First-principles data

crystal, symmetry, functional, result
VMoGaC, P-6m2, DFT (r2SCAN), hull distance 34 meV per atom; energy of cohesion 5.56 eV per atom; total DOS at the Fermi energy 0.45 per eV per atom; γ_bare 4.28 mJ/(mol K²); theoretical density 7.59 g/cc
Sc5MgAg6, #71, DFT (r2SCAN), hull distance 9 meV per atom; energy of cohesion 3.51 eV per atom; total DOS at the Fermi energy 0.69 per eV per atom; γ_bare 19.4 mJ/(mol K²); theoretical density 6.31 g/cc
Ba3Ru2Sn7, #65, DFT (r2SCAN), hull distance 118 meV per atom; energy of cohesion 3.89 eV per atom; total DOS at the Fermi energy 0.57 per eV per atom; γ_bare 16.2 mJ/(mol K²); theoretical density 6.96 g/cc; formation energy with SOC -0.427 eV per atom
TiVS4, #12, r²SCAN+rVV10, hull distance 35 meV per atom; energy of cohesion 4.95 eV per atom; total DOS at the Fermi energy 0.30 per eV per atom; γ_bare 4.20 mJ/(mol K²); theoretical density 3.41 g/cc
Ni6CuZn, #187, DFT (r2SCAN), hull distance 49 meV per atom; energy of cohesion 4.17 eV per atom; total DOS at the Fermi energy 0.71 per eV per atom; γ_bare 13.36 mJ/(mol K²); theoretical density 9.19 g/cc
Nowotny chimney-ladder Rh17Ge22, -, DFT (r2SCAN), hull distance 14 meV per atom; energy of cohesion 5.03 eV per atom; total DOS at the Fermi energy 0.39 per eV per atom; γ_bare 36.3 mJ/(mol K²); theoretical density 8.92 g/cc
SrGa2Ge2, Pnma, DFT (r2SCAN), hull distance 20 meV per atom; energy of cohesion 3.45 eV per atom; total DOS at the Fermi energy 0.13 per eV per atom; γ_bare 1.60 mJ/(mol K²); theoretical density 5.39 g/cc
AgCo2S4, #227, DFT (r2SCAN), hull distance 29 meV per atom; energy of cohesion 3.85 eV per atom; total DOS at the Fermi energy 0.56 per eV per atom; γ_bare 9.24 mJ/(mol K²); theoretical density 5.14 g/cc
La2IrPt, P21/m, DFT (r2SCAN), hull distance 10 meV per atom; energy of cohesion 6.20 eV per atom; total DOS at the Fermi energy 0.48 per eV per atom; γ_bare 4.52 mJ/(mol K²); theoretical density 11.21 g/cc; formation energy with SOC -0.992 eV per atom
Ba5MgAg2, #140, DFT (r2SCAN), hull distance 2 meV per atom; energy of cohesion 2.35 eV per atom; total DOS at the Fermi energy 0.78 per eV per atom; γ_bare 14.72 mJ/(mol K²); theoretical density 4.33 g/cc
BaAgGa3, #107, DFT (r2SCAN), hull distance 29 meV per atom; energy of cohesion 3.09 eV per atom; total DOS at the Fermi energy 0.39 per eV per atom; γ_bare 4.65 mJ/(mol K²); theoretical density 6.57 g/cc
Ca6Cu2Ga, #71, DFT (r2SCAN), hull distance 49 meV per atom; energy of cohesion 2.72 eV per atom; total DOS at the Fermi energy 0.66 per eV per atom; γ_bare 14.13 mJ/(mol K²); theoretical density 2.80 g/cc